Computed values

Calculations on orthorhombic CsKCuSb (space group Cmcm) with r2SCAN+rVV10 shifted to the HSE06 gap yield a theoretical onset energy in excess of the band gap E_g of 0.90 eV, an E_onset (direct absorption, α = 10/μm) of 2.64 eV, an α at 589 nm (direct transitions only) of 1.0 per μm and an ideal solar cell efficiency for a 0.5 μm thick absorber with direct absorption only of 16.2 %.
With r2SCAN+rVV10 shifted to the HSE06 gap, we obtain for monoclinic K3Bi2NpTe6 (space group C2/m) a theoretical onset energy in excess of the band gap E_g of 0.35 eV, an E_onset (direct absorption, α = 10/μm) of 2.81 eV, an α at 589 nm (direct transitions only) of 0.00 per μm and an ideal solar cell efficiency for a 0.5 μm thick absorber with direct absorption only of 9.4 %.
Calculations on tetragonal CuZn2AlSe4 (space group I-42m) with r2SCAN shifted to the HSE06 gap yield a theoretical onset energy in excess of the band gap E_g of 0.11 eV, an E_onset (direct absorption, α = 10/μm) of 3.64 eV, an α at 589 nm (direct transitions only) of 0.00 per μm and an ideal solar cell efficiency for a 0.5 μm thick absorber with direct absorption only of 14.9 %.
Calculations on monoclinic Ag2ScO4 (space group C2/c) with r2SCAN shifted to the HSE06 gap yield a theoretical onset energy in excess of the band gap E_g of 0.10 eV, an E_onset (direct absorption, α = 10/μm) of 1.65 eV and an ideal solar cell efficiency for a 0.5 μm thick absorber with direct absorption only of 26.2 %.